When GeCSi6 (Pm, No. 6) is calculated with GFN1-xTB (tight binding), the cell volume V (16 atoms) is 304.8 Å³. When Zn2LaSi2 (P4/mmm, No. 123) is calculated with PBEsol, the cell volume V (5 atoms) is 90.87 Å³. When Sr4As2O (I4/mmm, No. 139) is calculated with MACE-MPA-0 (machine-learned potential), the unit cell volume (Z = 2) is 390.5 Å³. We ran PBE on TiNb2C (I4/mmm) and found that its unit cell volume is 119.5 Å³, its number of atoms in the cell is 8 and its volume per atom is 14.94 Å³. We ran r2SCAN on Ho5Re2O12 (C2/m, No. 12) and found that its unit cell volume is 488.7 Å³ and its number of atoms in the cell is 38. When Ni4TeS7 (R3, No. 146) is calculated with r2SCAN, the cell volume (hexagonal axes, 36 atoms) is 592.2 Å³. When Cu3O (P-31m) is calculated with HSE06, the conventional cell volume is 88.20 Å³ and the number of formula units Z is 2. When Al4As3Sb (I-42m) is calculated with r2SCAN, the volume of the unit cell (32 atoms) is 781.2 Å³. When AuCu3-type PuAl3 is calculated with r2SCAN (remark: not the ground state), the conventional cell volume (4 atoms) is 77.73 Å³ and the volume per atom is 19.43 Å³. We ran PBEsol on Co3Ga2Al (P4/mmm, No. 123) and found that its volume of the conventional unit cell is 68.28 Å³ and its number of atoms in the cell is 6. We ran PBE on VTaO4 (Cmmm, No. 65) and found that its volume of the conventional unit cell is 135.4 Å³ and its number of formula units Z is 2. When Cu3GeN (Pm-3m, No. 221) is calculated with N12, the cell volume is 61.08 Å³ and the number of formula units Z is 1. When Pd2AgAu2 (Cmmm, No. 65) is calculated with r2SCAN, the cell volume V (20 atoms) is 327.6 Å³ and the volume per atom is 16.38 Å³. When Ta4W5 (P-3m1, No. 164) is calculated with PBEsol, the volume of the conventional unit cell (9 atoms) is 147.6 Å³. We ran r2SCAN on SrPr3Ni4 (P21/m) and found that its volume of the conventional unit cell (Z = 2) is 372.2 Å³ and its volume per atom is 23.26 Å³. When δ-TiH2 (Fm-3m, No. 225) is calculated with PBEsol, the unit cell volume is 83.74 Å³ and the number of formula units Z is 4. We ran PBE on Li2Ti2O5 (Ccc2, No. 37) and found that its volume of the unit cell (Z = 4) is 511.6 Å³. We ran r²SCAN+rVV10 on Cs2Na3TlI6 (C2/m, No. 12) and found that its conventional cell volume is 988.6 Å³, its number of formula units Z is 2 and its volume per atom is 41.19 Å³. When K2Mn3V8O17 (P1, No. 1) is calculated with r²SCAN+U, the unit-cell volume is 372.0 Å³ and the number of formula units Z is 1. When BaCaAgBi (F-43m, No. 216) is calculated with TM, the unit-cell volume (Z = 4) is 504.0 Å³ and the volume per atom is 31.50 Å³. When C2N2Se4 (P21/c, No. 14) is calculated with rVV10, the unit cell volume is 766.0 Å³ and the number of atoms in the cell is 32. We ran PBEsol on ZnMg4S2Se3 (I-4m2, No. 119) and found that its unit cell volume is 477.6 Å³ and its number of formula units Z is 2. We ran r²SCAN+D3(BJ) on In4AlGaTe2Se4 (Cm) and found that its cell volume is 721.4 Å³ and its number of formula units Z is 2. We ran SevenNet-0 (machine-learned potential) on La4As2O3 (P-6m2, No. 187) and found that its unit cell volume is 205.4 Å³, its number of atoms in the cell is 9 and its volume per atom is 22.82 Å³. When Rb2AsSnH (P21/m, No. 11) is calculated with PET-OMat-S (machine-learned potential), the volume of the unit cell (Z = 2) is 328.7 Å³. When half-Heusler HfNiSn is calculated with PBEsol, the volume of the conventional unit cell is 219.8 Å³, the number of formula units Z is 4 and the volume per atom is 18.31 Å³. We ran r2SCAN on stannite-type Cu2HgGeTe4 and found that its volume of the unit cell (Z = 2) is 458.9 Å³. When Cs2Li2Cd2Te3Se (C2, No. 5) is calculated with PBEsol, the cell volume V is 627.9 Å³, the number of atoms in the cell is 20 and the volume per atom is 31.39 Å³. We ran EAM (force field) on Ni2Fe2Co2Pd (Pm, No. 6) and found that its unit cell volume is 165.4 Å³ and its number of formula units Z is 2. We ran r2SCAN on Ti (Im-3m) and found that its volume of the conventional unit cell (2 atoms) is 34.42 Å³ and its volume per atom is 17.21 Å³. We ran r²SCAN+U on TiRe2O6 (Pbcn, No. 60) and found that its cell volume V (Z = 4) is 375.5 Å³. When AcGa(PO4)2 (P-3) is calculated with r2SCAN, the unit cell volume (12 atoms) is 147.1 Å³.